HSE06 gives Cr₅O₁₀P₂ (P1̄) a computed minimum vertical gap between the valence and conduction bands of 3.71 eV. r²SCAN predicts that Ti₂CSe (P6₃/mmc) has a modulus of rigidity of 125 GPa, a Young modulus of 302 GPa, a Poisson's coefficient ν of 0.21, a crystal density of 5.78 g/cc, a bulk modulus of 172 GPa and a universal anisotropy of 0.05. r²SCAN predicts that W₂AgYO₈ (P1̄) has a stiffness matrix element C24 of 15.1 GPa, a stiffness matrix element C25 of -22.4 GPa, a stiffness matrix element C26 of -13.0 GPa, a stiffness matrix element C34 of 8.8 GPa, a stiffness matrix element C35 of -6.8 GPa and a stiffness matrix element C36 of -4.8 GPa. r²SCAN predicts that Hf₆As₂S (C2/m) has a N(E_F) with SOC of 0.63 per eV per atom. r²SCAN predicts that Al₄As₃Sb (R3m) has an E_form of -0.51 eV per atom. r2SCAN+U+rVV10 shifted to the HSE06 gap predicts that MnSn₂B₂O₆ (C2/m) has a RI at 589 nm (vibration direction 37° from a) of 2.10, a refractive index (589 nm, 44° from c) of 2.17 and a n_b(589 nm) of 2.42. r²SCAN predicts that Ti₄C₂AsTe (P6̄m2) has a Bader partial charge averaged over Ti sites of 1.57 e, a Bader partial charge averaged over C sites of -2.05 e, a Bader partial charge averaged over As sites of -1.22 e and a Bader partial charge averaged over Te sites of -0.97 e. r²SCAN gives the 119Sn Mössbauer parameters of Sn₂Au₅Sr (Immm) a δ_IS (Sn, rel. to CaSnO₃ or SnO₂) of 1.92 mm/s, a Sn Mössbauer ΔE_Q of -0.89 mm/s, an electric field gradient (EFG) V_zz at tin nuclei of 10.4 ×10²¹ V/m² and a tin electric field gradient (EFG) asymmetry parameter of 0.44.